Simulation summary

Task: estimate the DFT (r2SCAN) result for manganese(II) orthosilicate (Mn<sub>2</sub>SiO<sub>4</sub>) (Pnma).
Answer: ΔH<sub>f</sub> -2.42 eV/atom
Experiment gives it a formation enthalpy of -1730.5 kJ/mol (298 K).

Q: What does vdW-DF give for MnFePd6 (P4/mmm) (remark: doubtful: it includes the strain energy of another functional's geometry)?
A: The ΔH<sub>f</sub> is -0.12 eV/atom.

Task: estimate the DFT (r2SCAN) result for CaPdC<sub>3</sub> (P6/mmm).
Answer: ΔH<sub>f</sub> -0.26 eV/atom

Task: estimate the DFT (r2SCAN) result for CeNi<sub>4</sub>Tl (F-43m).
Answer: ΔH<sub>f</sub> -0.23 eV/atom

Task: estimate the DFT (r2SCAN) result for PdCuZn (Cmmm).
Answer: ΔH<sub>f</sub> -0.35 eV/atom

Q: What does r2SCAN+rVV10 give for Sr<sub>2</sub>Ca<sub>2</sub>SbBr<sub>5</sub> (Immm)?
A: The ΔH<sub>f</sub> is -2.10 eV/atom.

Task: estimate the DFT (r2SCAN) result for LiBeBO3 (P21).
Answer: ΔH<sub>f</sub> -2.65 eV/atom

Q: What does DFT (r2SCAN) give for ScZr<sub>2</sub>TcGe<sub>2</sub> (Immm)?
A: The ΔH<sub>f</sub> is -0.81 eV/atom.

Task: estimate the DFT-PBE result for Fe<sub>2</sub>(PO<sub>4</sub>)F<sub>3</sub> (C2).
Answer: ΔH<sub>f</sub> -1.90 eV/atom

Q: What does DFT (r2SCAN) give for Gd<sub>2</sub>UHfN<sub>4</sub> (R3m)?
A: The ΔH<sub>f</sub> is -1.76 eV/atom.

Task: estimate the r2SCAN+rVV10 result for CdSbO<sub>2</sub>Br (P2<sub>1</sub>/m).
Answer: ΔH<sub>f</sub> -1.34 eV/atom

Q: What does MS2 give for ordered InP<sub>0.75</sub>As<sub>0.25</sub> (P-43m)?
A: The ΔH<sub>f</sub> is -0.21 eV/atom.